CeGdO2S (P3m1, trigonal) was studied in HSE06, where its calculated energy band gap equals 2.73 eV.
Within DD-r2SCANH with spin-orbit coupling, In6Ga2SeS7 (R3m) is found to have a calculated energy band gap of 2.15 eV.